Computed values

Q: What does r2SCAN give for Sn<sub>2</sub>CuCoSc<sub>2</sub> (Pmc2<sub>1</sub>)?
A: The shear modulus is 45 GPa and the modulus of elasticity in tension is 117 GPa.

Task: estimate the r2SCAN result for Zn<sub>9</sub>Ti<sub>2</sub>Hf (R-3m).
Answer: shear modulus 70.4 GPa, modulus of elasticity in tension 176 GPa, Poisson ratio (ν) 0.25, ρ<sub>calc</sub> 8.00 g/cm^3, bulk modulus under hydrostatic loading 118 GPa and universal anisotropy factor A<sub>U</sub> 0.05

Task: estimate the r2SCAN+D4 result for Al<sub>2</sub>SbSe (R3m).
Answer: shear modulus 20 GPa and modulus of elasticity in tension 50 GPa

Task: estimate the r2SCAN result for MoNb<sub>12</sub>O<sub>33</sub> (P1).
Answer: shear modulus 68.2 GPa, modulus of elasticity in tension 180 GPa, Poisson ratio (ν) 0.32, ρ<sub>calc</sub> 4.53 g/cm^3, bulk modulus under hydrostatic loading 169 GPa and universal anisotropy factor A<sub>U</sub> 1.0

Q: What does r2SCAN give for GaPtMgCa (Amm2)?
A: The shear modulus is 28.3 GPa, the modulus of elasticity in tension is 73.6 GPa, the Poisson ratio (ν) is 0.30, the ρ<sub>calc</sub> is 6.60 g/cm^3, the bulk modulus under hydrostatic loading is 60.0 GPa and the universal anisotropy factor A<sub>U</sub> is 1.3.

Q: What does r2SCAN give for PtNi<sub>2</sub>Ti (Cmcm)?
A: The shear modulus is 94.2 GPa, the modulus of elasticity in tension is 248 GPa, the Poisson ratio (ν) is 0.32, the ρ<sub>calc</sub> is 11.8 g/cm^3, the bulk modulus under hydrostatic loading is 227 GPa and the universal anisotropy factor A<sub>U</sub> is 0.35.

Task: estimate the r2SCAN result for CdCoDy<sub>4</sub> (F-43m).
Answer: shear modulus 27 GPa and modulus of elasticity in tension 70 GPa

Q: What does r2SCAN give for Al<sub>7</sub>Ag (R-3m)?
A: The shear modulus is 42.2 GPa, the modulus of elasticity in tension is 111 GPa, the Poisson ratio (ν) is 0.31, the ρ<sub>calc</sub> is 3.83 g/cm^3, the bulk modulus under hydrostatic loading is 96.3 GPa and the universal anisotropy factor A<sub>U</sub> is 0.01.